DFT results

At the r²SCAN+rVV10 level, PtBi3 [P21/m] shows a permittivity at 633 nm (ε1) of -9.6 and a permittivity at 633 nm (ε2) of 24.
At the r²SCAN+U level, rhombohedral Cs2Cu2IrO6 [R-3m] shows a permittivity at 633 nm (ε1) of 0.39 and a permittivity at 633 nm (ε2) of 3.7.